Calculated properties

## TiRhSi (space group Pnma)
r²SCAN results
SC transition temperature (mu star = 0.10): 8.2 K
SC transition temperature (mu star = 0.16): 4.4 K

## Pt₂In₃ (space group P3̄m1)
PBEsol+SOC results
SC transition temperature (mu star = 0.10): 0.00 K
SC transition temperature (mu star = 0.16): 0.00 K